{"compound": "CoCuMg6O8", "space_group": "P4/mmm", "method": "r2SCAN+U", "reflection dip wavelength λ_dip [nm]": 500, "reflectance R(λ_dip) [%]": 5}
{"compound": "ordered Ba0.5Ca0.5AuGe", "space_group": "P-3m1", "method": "DFT-r2SCAN", "reflection dip wavelength λ_dip [nm]": 700, "reflectance R(λ_dip) [%]": 35}
{"compound": "Sr2Pt4InAl3", "space_group": "P-4m2", "method": "DFT-r2SCAN", "reflection dip wavelength λ_dip [nm]": 400, "reflectance R(λ_dip) [%]": 37}
{"compound": "AlFeV", "space_group": "I4mm", "method": "DFT-r2SCAN", "reflection dip wavelength λ_dip [nm]": 570, "reflectance R(λ_dip) [%]": 49}
{"compound": "IrS2", "space_group": "C2/m", "method": "DFT-r2SCAN", "reflection dip wavelength λ_dip [nm]": 670, "reflectance R(λ_dip) [%]": 37}
{"compound": "MnPtRhTi", "space_group": "F-43m", "method": "DFT-r2SCAN", "reflection dip wavelength λ_dip [nm]": 610, "reflectance R(λ_dip) [%]": 47}
{"compound": "Ni2Cu3Zn3", "space_group": "P-62m", "method": "DFT-r2SCAN", "reflection dip wavelength λ_dip [nm]": 580, "reflectance R(λ_dip) [%]": 51}
{"compound": "CuBe2", "space_group": "Fd-3m", "method": "DFT-r2SCAN", "reflection dip wavelength λ_dip [nm]": 490, "reflectance R(λ_dip) [%]": 40}
{"compound": "CaIr2NbTa", "space_group": "I-4m2", "method": "DFT-r2SCAN", "reflection dip wavelength λ_dip [nm]": 540, "reflectance R(λ_dip) [%]": 41}
{"compound": "Sr2Zn17", "space_group": "R-3m", "method": "DFT-r2SCAN", "reflection dip wavelength λ_dip [nm]": 700, "reflectance R(λ_dip) [%]": 67}
{"compound": "NbTa2Ti", "space_group": "P4/mmm", "method": "DFT-r2SCAN", "reflection dip wavelength λ_dip [nm]": 530, "reflectance R(λ_dip) [%]": 40}
{"compound": "La2NiAg3", "space_group": "Pmm2", "method": "DFT-r2SCAN", "reflection dip wavelength λ_dip [nm]": 560, "reflectance R(λ_dip) [%]": 51}
{"compound": "Ir2La2Si", "space_group": "C2/c", "method": "DFT-r2SCAN", "reflection dip wavelength λ_dip [nm]": 490, "reflectance R(λ_dip) [%]": 46}
{"compound": "Ag3Al4La2Zn", "space_group": "P-4m2", "method": "DFT-r2SCAN", "reflection dip wavelength λ_dip [nm]": 700, "reflectance R(λ_dip) [%]": 47}
{"compound": "B1 plutonium monoantimonide", "method": "r2SCAN+rVV10", "reflection dip wavelength λ_dip [nm]": 480, "reflectance R(λ_dip) [%]": 32}
{"compound": "CIn2Y6", "space_group": "Fm-3m", "method": "DFT-r2SCAN", "reflection dip wavelength λ_dip [nm]": 540, "reflectance R(λ_dip) [%]": 42}
{"compound": "C15 Fe2Np", "method": "DFT-r2SCAN", "reflection dip wavelength λ_dip [nm]": 450, "reflectance R(λ_dip) [%]": 55}
{"compound": "ordered Sr0.5Ca0.5ZnSn", "space_group": "P-3m1", "method": "DFT-r2SCAN", "reflection dip wavelength λ_dip [nm]": 420, "reflectance R(λ_dip) [%]": 40}
{"compound": "Bi2La2O7", "space_group": "Fd-3m", "method": "DFT-r2SCAN", "reflection dip wavelength λ_dip [nm]": 470, "reflectance R(λ_dip) [%]": 16}
{"compound": "Ba2MnS4", "space_group": "I4/mmm", "method": "r2SCAN+rVV10", "reflection dip wavelength λ_dip [nm]": 740, "reflectance R(λ_dip) [%]": 21}
{"compound": "ordered LaPdSb0.5P0.5", "space_group": "P-6m2", "method": "DFT-r2SCAN", "reflection dip wavelength λ_dip [nm]": 460, "reflectance R(λ_dip) [%]": 38}
{"compound": "CaRhTa", "space_group": "P4/nmm", "method": "DFT-r2SCAN", "reflection dip wavelength λ_dip [nm]": 480, "reflectance R(λ_dip) [%]": 34}
{"compound": "In5MgSn4", "space_group": "P4/mmm", "method": "DFT-r2SCAN", "reflection dip wavelength λ_dip [nm]": 550, "reflectance R(λ_dip) [%]": 84}
{"compound": "Bi2CsPbTl", "space_group": "I-4m2", "method": "r2SCAN+rVV10", "reflection dip wavelength λ_dip [nm]": 520, "reflectance R(λ_dip) [%]": 45}